DFT results

Within r²SCAN+rVV10, 1L GaS on a TaN(110) electrode (remark: the sheet didn't stay whole) is found to have an ideal work of separation (unrelaxed) of 2.39 J/m^2, a vertical distance between the monolayer and the surface of 2.28 Å, a contact work function of 4.43 eV and a vacuum level shift on adding the 2D layer of 0.249 eV.
Within r²SCAN+rVV10, 1L antimonene on a Ca2N electrode (remark: the sheet didn't stay whole) is found to have an ideal work of separation (unrelaxed) of 1.753 J/m^2, a vertical distance between the monolayer and the surface of 2.831 Å, a contact work function of 3.574 eV and a vacuum level shift on adding the 2D layer of 0.153 eV.
Within r²SCAN+rVV10, 1L phosphorene on an AuAl2(111) electrode (remark: the sheet didn't stay whole) is found to have an ideal work of separation (unrelaxed) of 0.976 J/m^2, a vertical distance between the monolayer and the surface of 2.416 Å and a contact work function of 4.421 eV.
Within r²SCAN+rVV10, 1L h-BN on a Hf(10-10) electrode is found to have an ideal work of separation (unrelaxed) of 1.244 J/m^2, a vertical distance between the monolayer and the surface of 2.406 Å, a contact work function of 3.985 eV and a vacuum level shift on adding the 2D layer of -0.810 eV.
monolayer WSSe (S side down) on TaSe2 was studied in r²SCAN+rVV10, where its ideal work of separation (unrelaxed) equals 0.297 J/m^2, its vertical distance between the monolayer and the surface equals 3.361 Å, its contact work function equals 5.588 eV and its vacuum level shift on adding the 2D layer equals -0.878 eV.
1L ZrS3 on a CoSi2(111) electrode was studied in r²SCAN+rVV10, where its ideal work of separation (unrelaxed) equals 0.331 J/m^2, its vertical distance between the monolayer and the surface equals 3.229 Å, its contact work function equals 5.264 eV and its vacuum level shift on adding the 2D layer equals -0.274 eV.
monolayer ZrSe3 on Ru(10-11) was studied in r²SCAN+rVV10 (remark: the sheet didn't stay whole), where its ideal work of separation (unrelaxed) equals 2.316 J/m^2, its vertical distance between the monolayer and the surface equals 2.014 Å, its contact work function equals 5.082 eV and its vacuum level shift on adding the 2D layer equals -0.201 eV.
monolayer SnSe2 on Pb(111) was studied in r²SCAN+rVV10, where its ideal work of separation (unrelaxed) equals 0.629 J/m^2, its vertical distance between the monolayer and the surface equals 2.89 Å and its contact work function equals 3.93 eV.